First-principles data

Ac3Cu2CmO8 in P4mm / DFT-HSE06 / calculated energy band gap 0.94 eV
hexagonal CaNi3ZnC in P6/mmm / DFT-r2SCAN / mean atomic volume 12.6 Å³/atom
tetragonal Rb3PdH5 in P4/mbm, Cd_{Rb} defect, Wyck. 4h, x/a = 0.18, y/b = 0.68, z/c = 0.5, μi fixed by equilibrium with the decomposition phases / r2SCAN with HSE06 band edges / ΔHf (EF = E_VBM + Eg/2) 1.64 eV
cubic Er2Mn2O7 in Fd-3m / r2SCAN+U / conduction-band density-of-states effective mass 1.0 m_e / 300 K effective density of conduction-band states NC 2.6e+19 cm⁻³ / energy separation to the next conduction band of the same spin 0.00 eV / energy distance to the bottom of the conduction band of opposite spin 1.26 eV / hole eff. mass 1.7 m_e / valence-band density-of-states effective mass 4.5 m_e
triclinic Na2BiAuCl6 in P1 / r2SCAN shifted to the HSE06 gap + spin-orbit coupling / threshold energy for direct absorption of 1 per micrometer 3.29 eV / calculated absorption onset relative to the band gap 0.05 eV / threshold energy for direct absorption of 10 per micrometer 3.61 eV / direct absorption coefficient at 589 nm 0.00 per μm / limiting efficiency of a 0.5-micrometre-thick solar cell based on the direct absorption spectrum 2.2 %
Al / PBE+D3 / sound velocity, longitudinal 7.00 km s⁻¹ / vT 3.66 km s⁻¹ / Debye temp. 486 K; vs observed: longitudinal speed of sound = 6.26 km/s (293 K, isotropic solid), transverse speed of sound = 3040 m/s (298 K, rolled), Debye temperature = 428 K (fcc)
tetragonal Au3Ni4Si in P4/mmm, at a pressure of 9 GPa / PBEsol+DMFT / long-time d-shell moment in the paramagnet (maximum over sites) 0.334 Bohr magnetons / largest equal-time local magnetic moment of any d shell 1.004 Bohr magnetons / effective mass enhancement 1.922
triclinic C11H12ClFN2O2 in P-1 / r2SCAN+rVV10 / energy above the ground-state hull 235 meV atom⁻¹ / crystal binding energy relative to isolated atoms 4.82 eV per atom / ρ_calc 1.59 g/cc
β-ZrMo2O8(001)/cubic Si(100) / r2SCAN+rVV10 with HSE06 band edges / VBM of ZrMo2O8 relative to Si -3.54 eV / CBM of ZrMo2O8 relative to Si -0.328 eV
tetragonal Sr2FeGaAsO3 in P4/nmm / DFT-PBEsol / magnetization M 0.00 μB per atom
chalcopyrite AgGaSe2 in I-42d / r2SCAN+rVV10 / heat of formation -0.51 eV per atom; vs observed: formation enthalpy = -239.4 kJ/mol (298 K, EMF)
tetragonal LaIr2Zn4 in P4_2/mnm / DFT-r2SCAN / Vzz(La) -7.96 ×10²¹ V/m² / EFG asymmetry parameter η at the La site 0.60 / magnitude of the La quadrupole coupling constant 39.7 MHz / position of the highest-frequency peak in the lanthanum NQR spectrum 8.18 MHz / Vzz(Zn) 7.29 ×10²¹ V/m² / EFG asymmetry parameter η at the Zn site 0.48